compound & space group & case & theory & remark & directionally averaged HSE06 κ$_{L}$ at 600 K [W/(m K)] & phonon thermal conductivity κ$_{ph}$ in the direction where it is lowest, from the Boltzmann equation with HSE06 at 600 K [W/(m K)] & lattice thermal conductivity anisotropy ratio κ$_{max}$/κ$_{min}$ at 600 K (BTE, HSE06) \\
\hline
rhombohedral VSiO$_{3}$ & R$\bar{3}$ & temperature: 600 & Boltzmann equation in the hybrid HSE06 & without scattering by spins & 13.7 & 12.94 & 1.09 \\